Computed values

Sc3Pd4Al2 in P-3m1
functional: r2SCAN
average volume per atom: 17 Å³/atom

LaAmZr2O7 in Imma
functional: HSE06
calculated Eg^dir: 3.28 eV